First-principles data

Compound, Symmetry, Method, μ_Fe [μB]
tetragonal Pt12Pd3Fe, P4/mmm, DFT-r2SCAN, 3.56